Calculated properties

crystal & symmetry & functional & electron effective mass [m_e] \\
\hline
BaBiAsO₆ & P312, #149 & BEEF-vdW & 0.50 \\
α-SnSe & - & r²SCAN+rVV10 & 0.23 \\
Na₂ScO₆Br & R3̄, #148 & rVV10 & 1.39 \\
K₂CeInCl₈ & P2/m, #10 & r²SCAN+U & 24.00 \\
La3TcO6(BO3) & P63 & r²SCAN & 15.00 \\
Rb3LiCe2O6 & C2/m & r²SCAN & 22.00 \\
C₁₆H₈O₁₀V₂ & I4₁22, #98 & r²SCAN+rVV10 & 8.10 \\
C₁₈H₁₃Cl₂NO₂ & P1̄, #2 & r²SCAN+rVV10 & 8.70 \\